At the HSE06 level, Gd2MoO6 [I-42m, no. 121] (at 8 GPa) shows a net magnetic moment μ of 1.56 Bohr magnetons per atom. According to r2SCAN, CePdSn [Pnma, no. 62] has a net magnetic moment μ of 0.00 Bohr magnetons per atom. According to r2SCAN, CuAuO2 [C2/m] has a net magnetic moment μ of 0.07 Bohr magnetons per atom. At the r²SCAN+rVV10 level, C12H14N4NiO6 [P-1, no. 2] shows a net magnetic moment μ of 0.05 Bohr magnetons per atom. At the r2SCAN level, Cr4Al [I4/mmm, no. 139] shows a net magnetic moment μ of 0.00 Bohr magnetons per atom. According to r²SCAN+U, BaGa2UI8 [P2/m, no. 10] has a net magnetic moment μ of 0.00 Bohr magnetons per atom. At the r²SCAN+U level, Fr2TlCoF6 [Immm] shows a net magnetic moment μ of 0.00 Bohr magnetons per atom. At the r2SCAN level, BaMg2PdGa [P4/mmm, no. 123] shows a net magnetic moment μ of 0.17 Bohr magnetons per atom.